Calculated properties

r2SCAN meta-GGA gives monoclinic Y₄Pd₅Pt intermetallic (C2/m) an avg. Bader charge (Y) of 1.72 e, an avg. Bader charge (Pd) of -1.15 e and an avg. Bader charge (Pt) of -1.13 e. r2SCAN meta-GGA gives YAuAl4Si2 (R-3m) an atomic volume of 19.4 A^3/atom. r2SCAN+rVV10 with HSE06 band edges gives F incorporated on the Se sublattice (F(Se)) in spinel Sc₂CdSe₄ (in the growth that favours it most) a formation energy (E_F = E_g/2) of 0.80 eV. HSE06 + SOC gives tetragonal BiBa₄AsO (I4mm) a S_undoped(600 K) of -26 μV/K and a S_undoped(900 K) of -36 μV/K. r2SCAN meta-GGA predicts that monoclinic YSbF₈ (P2₁/m) has an average Bader volume of Y of 12.0 Å3, an average Bader volume of Sb of 8.2 Å3 and an average Bader volume of F of 14.3 Å3. r2SCAN + SOC predicts that tetragonal Zn₂OSe (I4̄2d) (remark: The undoped crystal's own electrons and holes change the coefficient by 10 μV/K or more up to 10¹⁸ per cm³ at 900 K, and the second set's often at heavier doping and lower temperature too. Those values hang on the gap, and on giving electrons and holes the same relaxation time. r2SCAN usually makes a gap too narrow. HSE06 gives these bands a gap of 1.80 eV) has a S_undoped(900 K) of -524 μV/K. HSE06 hybrid DFT gives monoclinic Pd₃Pt₃Cu₄ intermetallic (P2/c) (2 + 2 superlattice) a theoretical band-gap energy of 0.00 eV. r2SCAN meta-GGA predicts that Fe5CoRh2 (I4/mmm) has an average Bader volume of Fe of 11.0 Å3, an average Bader volume of Co of 12.2 Å3 and an average Bader volume of Rh of 16.2 Å3. r2SCAN meta-GGA gives tetragonal Cr₂Rh₉Cu intermetallic (P4/mmm) a bulk elastic modulus of 240 GPa. r2SCAN meta-GGA predicts that cubic CaYCuGa intermetallic (F4̄3m) has a n(Ga 4p) per atom summed over filled states of 2.9 and an occupied Ga 4p band center relative to the Fermi level of -1.47 eV. r2SCAN meta-GGA predicts that Mg3NiAl3Si2 (P-62m) has a V_zz(Si) of -0.47 ×10²¹ V/m² and a η_Q(Si) of 0.00. DFT (PBEsol) gives monoclinic NaClF₂ (C2/m) (remark: without LO-TO splitting) a maximum zone-center phonon frequency (no LO-TO splitting) of 472 cm-1. r2SCAN+DMFT at 600 K with a fixed double counting predicts that orthorhombic V₃GeC (Cmcm) (double counting: fixed, bands: r2scan, kelvin: 600) has a percentage of magnetic-ion-derived states at the poorer edge of the DMFT gap E_g, reported as 0 if E_g is zero or set by a wide band of 0.00 %. r2SCAN meta-GGA gives tetragonal SrIr₂Al₂ intermetallic (P4/nmm) a total DOS at the Fermi energy calculated with SOC of 0.31 per eV per atom. r2SCAN meta-GGA gives the (130) surface plane of tetragonal Ba₄LaO₅ (barium lanthanum oxide) (I4) (outermost layer O, subsurface Ba₄LaO₃) a change in distance of the outermost O atoms from the slab midplane on relaxation of -0.39 Å. r2SCAN+rVV10 gives KAuCl2 (R-3m) an average Bader volume of K of 20.4 Å3, an average Bader volume of Au of 28.1 Å3 and an average Bader volume of Cl of 27.8 Å3. r2SCAN meta-GGA predicts that orthorhombic Bi₃AsO₇ (C222₁) has an E_form of -1.25 eV/atom. DFT (PBEsol) predicts that rhombohedral Y₆WO₁₂ (yttrium tungsten oxide) (R3̄) (-1% uniaxial strain along [0001]) has a theoretical minimum direct band gap of 3.091 eV. r2SCAN meta-GGA predicts that the F-Ga pair (F(O)–Ga(Hf)) in HfZrO₄ (hafnium zirconium oxide) (Pc) (an ordered alloy) (remark: the host may rearrange around F_O–Ga_Hf(-2)) has a (0/2−) charge transition level above the VBM of 4.19 eV. DFT-LDA predicts that rhombohedral In₃Ga₂Al₂Sb₇ (indium gallium aluminum antimonide) (R3m) (remark: doubtful: it includes the strain energy of another functional's geometry) has an E_form of -0.10 eV/atom. r2SCAN meta-GGA gives trigonal MnCoZn intermetallic (P3m1) a spectral width of the hyperbolic regime of 0.00 eV and a mean ε2 over 800–2500 nm (interband only, no Drude term) of 21. DFT (PBEsol) gives tetragonal ScVSb (scandium vanadium antimonide) (I4/mmm) a theoretical band-gap energy of 0.00 eV. r2SCAN+rVV10 gives P-31m Li2ZrF6(10-10) on R-3c Al2O3(01-12) a work of interfacial separation of 1.44 J m⁻², a smallest cross-interface atomic separation of 1.93 Å and an interface dipole barrier of -1.52 eV. r2SCAN meta-GGA gives infinite-layer CuSrO₂ (P4/mmm) a net magnetization of 0.00 Bohr magnetons per atom. r2SCAN meta-GGA gives rhombohedral W₂Mo₅ intermetallic (R3̄m) an atomic volume of 15.7 A^3/atom. r2SCAN meta-GGA gives the (001) surface plane of tetragonal HfNbSn intermetallic (I4/mmm) (remark: on (001), O next to Hf, H to Hf and Sn) a dissociation barrier of adsorbed H₂O (r2SCAN) of 0.89 eV, a r2SCAN H₂O(g) dissociative chemisorption barrier of 0.02 eV and a DFT-r2SCAN transition-state energy for bond cleavage in H₂O of 0.023 eV. r2SCAN + SOC gives tetragonal Sn₂Cs₃Br₅Cl₂ (I4/mmm) a valence-band spin splitting of 0.00 meV, a valence-band spin-splitting coefficient α of 0.00 eV Å, a conduction-band spin splitting of 0.00 meV and a CB spin-splitting coefficient α of 0.00 eV Å. r2SCAN+rVV10 with HSE06 band edges gives the rhombohedral Ni₃S₂(101̄1)/hexagonal BaAgP(101̄0) interface (remark: this method failed a lab check: a barrier's change between two metals on one substrate) an n-type Schottky barrier of 0.977 eV and a p-type Schottky barrier of -0.242 eV. r2SCAN+rVV10 shifted to the HSE06 gap gives monoclinic EuSnI₄ (europium tin iodide) (C2/m) a refractive index extrapolated to infinite wavelength of 2.13, an optical dielectric constant of 4.55, a refractive index n (λ = 589 nm) of 2.23, a zero-frequency electronic birefringence Δn(0) of 0.072, a birefringence Δn at 589 nm of 0.098 and an optical absorption edge at 1 μm⁻¹ (direct transitions only) of 3.08 eV. r2SCAN meta-GGA predicts that tetragonal Sc₁₃Ni₄Ga₃ intermetallic (P4₂/nmc) has an E_form of -0.40 eV/atom. r2SCAN+rVV10 gives orthorhombic BaTeS₃ (Pnma) a rigidity modulus of 17.2 GPa, an elastic modulus of 43.5 GPa, a Poisson's ratio of 0.27, a ρ_calc of 4.25 g cm⁻³, a bulk modulus of 30.8 GPa and a universal anisotropy index A^U of 0.65. r2SCAN + SOC gives orthorhombic NiPd₁₄Pt intermetallic (Amm2) a nickel orbital moment m_orb for S ∥ a of 0.063 Bohr magnetons, a platinum orbital moment m_orb for S ∥ a of 0.152 Bohr magnetons, an orbital moment μ_L of Ni for spins parallel to the c axis of 0.058 Bohr magnetons and an orbital moment μ_L of Pt for spins parallel to the c axis of 0.160 Bohr magnetons.